First-principles data

Crystal; Symmetry; System; Method; Remark; Result
orthorhombic Li₈As₂Se; No. 71; -; r2SCAN; -; valence-band separation Ev1 − Ev2 0.08 eV
tetragonal YNi₂Ga₄; No. 139; -; HSE06; -; lowest optical-branch frequency at the BZ center (negative for an imaginary mode) 17.89 cm^-1
rhombohedral NiSiO₃; No. 148; (0001) face; r2SCAN; -; E_surf 1.04 J m-2
tetragonal NaAlSnS₄; No. 82; -; HSE06; -; E_f -0.95 eV per atom
NbB₂/AlN(0001̄) Schottky junction; -; -; r2SCAN; -; interfacial energy 1.85 J m-2
orthorhombic ZnTeO₃; No. 61; -; r2SCAN; -; incompressibility 57 GPa
RbCaYBr6; P-31c; -; r2SCAN+rVV10; -; "hull distance 14 meV atom⁻¹; cohesive energy Ec 3.98 eV per atom; D_calc 3.44 g/cm3"
hexagonal LaPt₃In₃; No. 176; -; r2SCAN; -; "orbital-resolved DOS at EF for La 5d (eV⁻¹ per La atom) 0.63; orbital-resolved DOS at EF for La 4f (eV⁻¹ per La atom) 0.080; orbital-resolved DOS at EF for Pt 5d (eV⁻¹ per Pt atom) 0.26; orbital-resolved DOS at EF for In 5s (eV⁻¹ per In atom) 0.094; orbital-resolved DOS at EF for In 5p (eV⁻¹ per In atom) 0.43"
orthorhombic ordered Ta₀.₇₅Nb₀.₂₅; No. 63; -; r2SCAN; -; "shortest Ta–Nb distance 2.85 Å; Ta–Ta nearest-neighbor distance 2.85 Å"
monoclinic MnInIBr₄; No. 12; -; r2SCAN+U+rVV10; -; "shortest In–Br distance 2.46 Å; shortest Mn–Br distance 2.58 Å; shortest Mn–I distance 2.70 Å"
CaAg6Sn2; P4/mmm; -; r2SCAN; -; "orbital-resolved DOS at EF for Ca 3d (eV⁻¹ per Ca atom) 0.26; orbital-resolved DOS at EF for Ag 4d (eV⁻¹ per Ag atom) 0.042; orbital-resolved DOS at EF for Sn 5s (eV⁻¹ per Sn atom) 0.069; orbital-resolved DOS at EF for Sn 5p (eV⁻¹ per Sn atom) 0.39"
monoclinic K₂SnS₂; No. 14; -; r2SCAN+rVV10; -; "n(K 3p) per atom summed over filled states 6.0; occupied K 3p band center relative to the valence band maximum -13.79 eV; n(Sn 5s) per atom summed over filled states 1.6; occupied Sn 5s band center relative to the valence band maximum -5.67 eV; n(Sn 5p) per atom summed over filled states 2.0; n(S 3p) per atom summed over filled states 5.0"
Heusler Rh₂MnGe; No. 225; -; r2SCAN; -; "real part of the relative permittivity at 633 nm 5.4; absorptive part ε2 of the complex permittivity for 633 nm light 17"
AgHg2AlTe4; I-42m; Al vacancy; r2SCAN+rVV10 with HSE06 band edges; -; "number of unpaired electrons per defect of charge +1 0.00; number of unpaired electrons per defect of charge 0 1; number of unpaired electrons per defect of charge -1 0.00; number of unpaired electrons per defect of charge -2 1; number of unpaired electrons per defect of charge -3 0.00"
monoclinic Sc₆TeSSe; No. 8; -; mBEEF; doubtful: the average over energy may be far from the value at the Fermi level itself, and can even change the other way; density of states within about 0.2 eV of the Fermi energy 0.699 states/eV per atom
monoclinic Sr₂Cu₂ZrS₅; No. 12; -; r2SCAN + SOC; The undoped crystal's own electrons and holes change the coefficient by 10 μV/K or more up to 10¹⁸ per cm³ at 300 K, up to 10¹⁹ at 600 K and up to 10²⁰ at 900 K, and the second set's often at heavier doping and lower temperature too. Those values, of which some even have their sign reversed, hang on the gap, and on giving electrons and holes the same relaxation time. r2SCAN usually makes a gap too narrow. HSE06 gives these bands a gap of 0.91 eV; "intrinsic S at room temperature -129 uV/K; intrinsic S at 600 K -84 uV/K; intrinsic S at 900 K -60 uV/K"
rhombohedral In₃Se₄; No. 166; -; rVV10; without LO-TO splitting; highest Γ-point phonon frequency 181 cm^-1
tetragonal LaCeSi; No. 139; -; r2SCAN; -; "main component Vzz of the EFG tensor at La 5.64 ×10²¹ V/m²; EFG asymmetry parameter η at the La site 0.00; La quadrupolar coupling constant CQ (absolute value) 28.1 MHz; highest La NQR frequency 6.02 MHz; main component Vzz of the EFG tensor at Si -0.18 ×10²¹ V/m²; EFG asymmetry parameter η at the Si site 0.00"
orthorhombic TbRhGe; No. 62; -; r2SCAN; -; "shortest Rh–Ge distance 2.54 Å; shortest Tb–Rh distance 2.99 Å"
orthorhombic La₂CuAu₂; No. 71; -; r2SCAN, with independent particles; -; "film extinction coefficient at 193 nm 1.99; refractive index n of the film at 193 nm 1.49"
rhombohedral Li₈Hg₃; No. 166; -; r2SCAN; -; "CIELAB lightness 96; CIE 1976 a* coordinate -1; yellowness (b*) 2; chroma C* 3"
monoclinic Ba₂Cu₂ThS₅; No. 12; -; r2SCAN; -; E_f -1.81 eV per atom
orthorhombic CaPd₃Sb; No. 74; -; r2SCAN; -; density of states at the Fermi level 0.27 per eV per atom
trigonal Th₂CH₂; No. 164; -; r2SCAN; -; centre of gravity of the occupied H 1s states with respect to the Fermi energy -4.95 eV